Calculated properties

compound	symmetry	functional	remark	result
Hf3VNi4 intermetallic	#123	DFT-r2SCAN	doubtful	volume of the conventional unit cell (Z = 1) 119.3 Å³
ordered Mg0.25Cd0.75S0.5Te0.25Se0.25	#8	MACE-MPA-0+D3(BJ) (machine-learned potential)	-	volume of the conventional unit cell (16 atoms) 443.2 Å³
WSBr4 (tungsten thiotetrabromide)	#79	optB86b-vdW	-	volume of the conventional unit cell (12 atoms) 364.9 Å³
Na2MgMn2P2H2	#64	DFT-r2SCAN	-	cell volume 534.2 Å³; number of atoms in the cell 36